First-principles data

DFT-r2SCAN predicts that Pd4Au4Sn in I4/mmm has a permittivity at 633 nm (ε1) of -6.3 and a permittivity at 633 nm (ε2) of 16.
DFT-r2SCAN gives ZnMgSr in P$\bar{6}$2m a mean Bader charge (Sr) of 1.25 e, a mean Bader charge (Mg) of 0.80 e and a mean Bader charge (Zn) of -2.05 e.
DFT-r2SCAN predicts that Al$_9$Ni$_2$Y$_3$ in Immm has a plasma frequency of 3.74 eV, a rms Fermi velocity of 5.12 ×10⁵ m/s, a resistivity times mean free path of 19.2 ×10⁻¹⁶ Ω m², a lowest plasma frequency of 2.61 eV, a highest plasma frequency of 4.22 eV and a resistivity times mean free path along best axis of 15.6 ×10⁻¹⁶ Ω m².
DFT-r2SCAN predicts that Pt$_3$Se$_4$ in Fd$\bar{3}$m has a field gradient Vzz (Se) of 2.73 ×10²¹ V/m² and a field gradient's asymmetry (Se) of 0.00.
DFT-r2SCAN predicts that KLiZnS2 in I-4m2 has a shear modulus of 19 GPa and a Young's modulus of 47 GPa.
DFT-r2SCAN gives La$_4$O$_4$Se$_3$ in Amm2 a rms displacement along one axis at 0 K (La) of 0.033 Å, a rms displacement along one axis at 0 K (O) of 0.058 Å and a rms displacement along one axis at 0 K (Se) of 0.045 Å.
DFT-r2SCAN predicts that GaInZn$_2$MgO$_6$ in Pm (+1.5% biaxial strain parallel to (001)) has a lattice constant a of 5.825 Å, a lattice constant b of 3.356 Å, a lattice constant c of 13.74 Å, a density of 5.438 g/cm³, a mean distance to the nearest neighbour of 1.974 Å and a shortest distance from In to its first shell of neighbours of 2.021 Å.
r2SCAN+U gives W$_2$Mn$_2$LaSr$_3$O$_{12}$ in P1 a volume of 13.1 Å³ per atom.
DFT-r2SCAN predicts that InAu$_3$Zr$_4$ in P4/mmm has an interband ε2 (3 eV) of 11 and an interband ε2 (5 eV) of 9.3.
DFT-r2SCAN predicts that LiAsO$_3$ in C2/c (evaluated at temperature T = 300 K) has a lattice thermal conductivity of 2.0 W/(m K), an isotopically pure lattice thermal conductivity of 2.0 W/(m K), a lattice thermal conductivity in 100 nm grains of 1.8 W/(m K), a lattice thermal diffusivity of 0.78 mm²/s and an isochoric heat capacity of 2.56 MJ/(m³ K).
r2SCAN+U gives Ni2CrTi3(PO4)6 in R3 a log moment slope with log volume of 0.05 and a hydrostatic bulk modulus of 144 GPa.
DFT-r2SCAN gives Pt$_2$Mg$_4$LaSr in Amm2 a bulk modulus of 54 GPa.
DFT-r2SCAN gives CuAg4Zn5 in P4/mmm a permittivity at 633 nm (ε1) of -11 and a permittivity at 633 nm (ε2) of 5.8.
G0W0 from r2SCAN gives Cd$_2$SrSb$_2$ in P$\bar{3}$m1 (lattice parameters and atomic positions from r2SCAN+rVV10) a calculated least direct gap of 0.79 eV.
DFT-r2SCAN predicts that GaBiTeO$_6$ in P312 has a formation energy of -1.49 eV per atom.
r2SCAN+rVV10 shifted to the HSE06 gap gives ScSrRbCl$_6$ in P$\bar{3}$1c a refractive index at 589 nm (across c) of 1.66 and a refractive index at 589 nm (along c) of 1.64.
DFT-r2SCAN gives Mg3IrGa3 in C2/m a shear modulus of 24.0 GPa, a Young's modulus of 64.1 GPa, a Poisson ratio of 0.34, a density of 6.07 g/cm³, a hydrostatic bulk modulus of 61.0 GPa and a universal anisotropy index of 2.6.
DFT-r2SCAN predicts that Al$_{14}$ZnP$_{16}$ in I$\bar{4}$2m has a volume of 20.2 Å³ per atom.
HSE06+D3(BJ) predicts that Bi4Se3STe2 in Pm has an electron effective mass of 0.15 electron masses.
r2SCAN+rVV10 predicts that Y8NiTe4Se3 in R-3m has a wavelength (dip in reflectance) of 530 nm and a reflectance (dip in reflectance) of 20 %.
DFT-r2SCAN predicts that the (0001) facet of KCsAs in R$\bar{3}$m has a surface energy of 0.11 J/m².
r2SCAN-L predicts that CaPd2PSi in I4mm has a density of states within about 0.2 eV of the Fermi level of 0.436 states/eV per atom.
DFT-r2SCAN predicts that InPd$_7$Sb$_2$ in I4/mmm has a bulk modulus of 141 GPa.
SCAN predicts that ordered Sn$_{0.5}$Si$_{0.5}$As in I$\bar{4}$2d has a density of states within about 0.2 eV of the Fermi level of 0.113 states/eV per atom.
DFT-r2SCAN predicts that IrNi$_8$Sc$_3$ in R3m has a states at Fermi level with spin-orbit coupling of 0.84 per eV per atom and a cohesive energy with spin-orbit coupling of 4.99 eV/atom.
derived from a search for surface states (r2SCAN+rVV10) gives InAsSe in Pnma a share of the crystal's semilocal gap that the face keeps of 100 %.
DFT-r2SCAN gives CuYC in C2/m an absorption of a small sphere in water (400 to 700 nm) of 21 μm²/μm³ and an absorption of a small sphere in water (700 to 1350 nm) of 7.8 μm²/μm³.
DFT-r2SCAN predicts that Pt$_2$FeHf in I4/mmm has an interband ε2 (0.5 eV) of 5.3, an interband ε2 (0.75 eV) of 11, an interband ε2 (1 eV) of 14, an interband ε2 (1.25 eV) of 17, an interband ε2 (1.5 eV) of 27 and an interband ε2 (2 eV) of 26.
DFT-HSE06 predicts that GaDy$_3$O$_6$ in Cmc2$_1$ (remark: 4f levels left out) has a calculated band gap of 5.33 eV.
DFT-r2SCAN predicts that PrB$_2$C$_2$ in P4/mbm has a phonon energy below which half of the resistivity at 77 K lies of 16 meV.
PET-MAD-S 1.6 (machine-learned potential) predicts that BiSrBaF in P4/nmm has a volume of 32.8 Å³ per atom.
MACE-MPA-0 (machine-learned potential) gives W$_7$Ti$_2$ in P$\bar{3}$m1 (uniaxial [1$\bar{1}$00] strain of +2.4%) a volume of 16.2 Å³ per atom.